formula & symmetry & method & volume of the conventional unit cell (Z = 2) [Å³] \\
\hline
triclinic La5NiGa4 & P-1 & DFT-r2SCAN & 539.4 \\